DFT results

| crystal | space group | method | G [GPa] | E [GPa] | Poisson ratio | theoretical density [g cm⁻³] | K [GPa] | universal elastic anisotropy (A_U) |
|---|---|---|---|---|---|---|---|---|
| A15 V3As | Pm-3n | r2SCAN meta-GGA | 117 | 297 | 0.26 | 7.27 | 208 | 0.16 |
| Sc6Ni5Zn | Cmmm | r2SCAN meta-GGA | 47.0 | 123 | 0.31 | 5.43 | 110 | 0.02 |